1. Al3InP3Sb (P3m1, trigonal): RPA@r2SCAN E_f -0.50 eV/atom
2. amorphous Hf61Ba39 oxynitride with 44% N: r2SCAN+rVV10 (remark: a learned potential made the glass; this method failed its lab check; its conductivities tend to be low) thermal conductivity (Allen-Feldman, 300 K) 0.556 W/m-K, coefficient of thermal diffusivity at 300 K 0.287 mm²/s
3. manganese monogermanide (P63/mmc, hexagonal): DFT-r2SCAN electric field gradient (EFG) V_zz at manganese nuclei -4.59 ×10²¹ V/m², electric field gradient asymmetry η at the manganese nucleus 0.00, Mn quadrupolar coupling magnitude 36.6 MHz, position of the highest-frequency peak in the manganese NQR spectrum 11.0 MHz, electric field gradient (EFG) V_zz at germanium nuclei -1.77 ×10²¹ V/m², electric field gradient asymmetry η at the germanium nucleus 0.06
4. NbNiAs (Pnma): r2SCAN + spin-orbit coupling (remark: The undoped crystal's own electrons and holes change the coefficient by 10 μV/K or more up to 10²¹ per cm³ at 300 K, up to 10²¹ at 600 K and up to 10²¹ at 900 K, and the second set's often at heavier doping and lower temperature too. Those values, of which some even have their sign reversed, hang on the overlap, and on giving electrons and holes the same relaxation time. r2SCAN can close a real gap. HSE06 gives these bands no gap) 300 K intrinsic carrier concentration 3.1e+20 cm^-3, 600 K intrinsic carrier concentration 5e+20 cm^-3, 900 K intrinsic carrier concentration 8.3e+20 cm^-3
5. BaGaH5 (P21, monoclinic), hole carriers: r2SCAN + spin-orbit coupling thermoelectric power (TEP) at 600 K with doping of 1e+18 per cubic centimetre 599 μV K⁻¹, thermoelectric power (TEP) at 600 K with doping of 1e+19 per cubic centimetre 402 μV K⁻¹, thermoelectric power (TEP) at 600 K with doping of 1e+20 per cubic centimetre 215 μV K⁻¹, thermoelectric power (TEP) at 600 K with doping of 1e+21 per cubic centimetre 86 μV K⁻¹
6. Sc3Te2Se (C2/m): DFT-r2SCAN elastic stiffness C46 20.2 GPa
7. Co3MoRu3Ta (P-4m2, tetragonal), +2.25% shear deformation between [100] and [001]: WC calculated electronic band gap 0.00 eV
8. AlCr3S8Zn2 (R-3m, rhombohedral), 300 K: DFT-r2SCAN third-order force as a percentage of the second-order force for classical thermal displacements 16, four-phonon percentage of the total scattering rate of heat-carrying phonons 4, percentage contribution of tunneling to thermal conductivity 1
9. magnesium tantalate (C2/m, monoclinic): N12 (remark: doubtful) hole effective mass (harmonic mean over directions) 2.987 m0
10. Cu2MgS4Ti (P-42m, tetragonal): DFT-r2SCAN calculated electronic band gap 1.59 eV
11. AlGaSb2 (I-42d, tetragonal), oxygen incorporated on the antimony sublattice (O_Sb): r2SCAN+rVV10 with HSE06 band edges (remark: further charges may be stable) emission FWHM at 300 K for electron capture in charge state +1 0.33 eV
12. C7H7NO3 (P-1, triclinic): r2SCAN+rVV10 electric field gradient (EFG) V_zz at nitrogen nuclei -3.26 ×10²¹ V/m², electric field gradient asymmetry η at the nitrogen nucleus 0.71, N quadrupolar coupling magnitude 1.61 MHz, position of the highest-frequency peak in the nitrogen NQR spectrum 1.49 MHz
13. MgTe (Pmmn): r2SCAN+rVV10 m_h* along a 0.39 m0, hole effective mass along the c axis 2.1 m0, effective hole mass parallel to b 8.7 m0
14. Rb2KVF6 (P-1): r2SCAN+U saturation magnetization 0.13 T
15. BaSrAu4Ag2Zn4 (C2/m): PET-OMat-S (machine-learned potential) average volume per atom 22.1 Å3/atom
16. Al6MnO19Si4 (P21/m, monoclinic): DFT-HSE06 size of the largest magnetic moment inside any manganese atomic sphere 2.60 μB
17. HgSSe4Zn4 (R3m, rhombohedral): GAM (remark: doubtful: the gap is so narrow that the bands may be inverted) average electron effective mass 0.06 m0
18. KLu(C2O4)2·4H2O (I41/a, tetragonal): r2SCAN+rVV10 shifted to the HSE06 gap n_⊥c (λ = 589 nm) 1.58, refractive index along the c axis at 589 nm 1.57
19. CdCu2GeSe3Te (Cm, monoclinic), cobalt incorporated on the copper sublattice (Co_Cu), at the defect's most favorable μ limit: r2SCAN+rVV10 with HSE06 band edges (remark: further charges may be stable) charge-state +1 formation energy (E_F at the VB maximum) 0.28 eV, charge-state 0 formation energy (E_F at the VB maximum) 0.83 eV, charge-state -1 formation energy (E_F at the VB maximum) 2.48 eV
20. GaCrTeO6 (P42nm): r2SCAN+U B/G 1.87, longitudinal sound velocity v_L 7.82 km/s, sound velocity v_T (shear mode) 4.37 km/s, average sound velocity 4.86 km/s, Debye temperature T_D 663 K, minimum lattice contribution to the thermal conductivity 1.9 W/m-K
21. Ge4S6Si (Cc, monoclinic), (100) surface plane, S termination above Ge, from the bulk band edges: DFT-HSE06 VBM depth below vacuum 5.92 eV
22. CuNi2Pd2 (I4/mmm, tetragonal), (105) surface plane: DFT-r2SCAN E_vac − E_F 4.81 eV
23. As2O7V (P21, monoclinic), 600 K: r2SCAN+U 50% thermal conductivity accumulation frequency 57 cm^-1, 90% thermal conductivity accumulation frequency 283 cm^-1
24. GaAlTe3 (Cc), interstitial H, in the growth that favours it most: r2SCAN+rVV10 with HSE06 band edges charge-state +1 formation energy (E_F at the VB maximum) 0.73 eV, charge-state -1 formation energy (E_F at the VB maximum) 2.15 eV, charge-state -2 formation energy (E_F at the VB maximum) 4.30 eV
25. BiI6Li2Na (R3, rhombohedral): DFT-r2SCAN total (electronic + ionic) dielectric constant 14.2
26. Mg6O8Ti (Fm-3m, cubic), (100) surface plane, Mg2TiO4 termination above O, from the bulk band edges: DFT-HSE06 VBM depth below vacuum 6.76 eV
27. NaCl-type strontium sulfide, crystal structure from r2SCAN with D4 dispersion: DFT-r2SCAN ε_∞ 4.29 [lab value: electronic permittivity 4.4 (rock-salt)]
28. Cu2GaPt (F-43m, cubic): DFT-r2SCAN real dielectric function ε_1(633 nm) -7.1, Im(ε) at 633 nm 6.1
29. Al5MoRu6 (Immm, orthorhombic): DFT-r2SCAN unscreened free-electron (Drude) plasma energy 3.80 eV, minimum unscreened plasma energy over polarizations 2.92 eV, fraction of incident sunlight absorbed by an opaque specimen 46 %, visible transmittance T_vis at a film thickness of 10 nm 21 %, absorptive part ε_2 of the interband dielectric function averaged from 800 to 2500 nm 31
30. Ca3IrZn3 (C2/m, monoclinic): DFT-r2SCAN electronic DOS at the Fermi energy 0.54 per eV per atom
31. BiRhSm (Pnma, orthorhombic): DFT-r2SCAN Bi 6p orbital occupancy per atom 3.4, barycentre of the filled part of the Bi 6p band referenced to the Fermi energy -3.28 eV
32. strontium hydroxide (Pnma, orthorhombic): GW (G₀W₀@r2SCAN) calculated electronic band gap 7.33 eV